Calculated properties

optB88-vdW predicts that WMo2Te6 (#187) has a net moment of 0.00 μB/atom. PBEsol predicts that Lu3AlS6 (#146) has a net moment of 0.00 μB/atom. r²SCAN gives Y2CSe (R-3m) a volume of 20.2 Å³/atom. r²SCAN predicts that Sc2ZrSi2 (P4/mbm) has a largest atomic moment of 0.27 μB, a magnetisation of 0.00 T, a size of the spin polarisation at Fermi level of 0.0 % and a lead of parallel spins over the best other order of -5 meV per magnetic atom. r²SCAN predicts that BiAlO4 (#109) has a net moment of 0.00 μB/atom. r2SCAN+rVV10 predicts that Ba2CaI3Br3 (#189) has a largest coupling of a longitudinal thickness vibration of 0.2 %, a largest longitudinal piezoelectric strain coefficient of 3.1 pC/N, a largest longitudinal piezoelectric stress coefficient of 0.10 C/m², a largest longitudinal piezoelectric voltage coefficient of 32.7 mV m/N, a hydrostatic piezoelectric coefficient of 0.0 pC/N and a largest piezoelectric shear coefficient of 6.3 pC/N. PET-MAD-S 1.6 (machine-learned potential) gives Ga2NP (P3m1) a shear modulus (Hill average) of 62.11 GPa, a Young's modulus (Hill average) of 158.2 GPa, an elastic constant C11 of 194.9 GPa, an elastic constant C12 of 72.29 GPa, an elastic constant C13 of 65.71 GPa and an elastic constant C33 of 258.1 GPa. r²SCAN predicts that Sc5NiSi2 (#40) has a density of 3.66 g/cm³, a cohesive energy of 4.87 eV/atom and a states at Fermi level of 0.79 per eV per atom. r2SCAN+U gives NiTcO3 (P-31c) a magnetisation of 0.00 T and a lead of parallel spins over the best other order of -185 meV per magnetic atom. LDA gives BN (boron nitride) (#187) (-2% biaxial strain in the (0001) plane) an energy relative to the unstrained cell of 25.90 meV/atom and a mean in-plane stress, positive in tension of -25.11 GPa. r²SCAN gives LuRuO4 (#15) an energy of formation of -2.14 eV/atom. r²SCAN predicts that BaBO2(OH) (#14) has an electronic permittivity of 2.98, a lowest optical vibration at Γ of 41 cm⁻¹ and a highest vibration at Γ, with the longitudinal shift of 3038 cm⁻¹.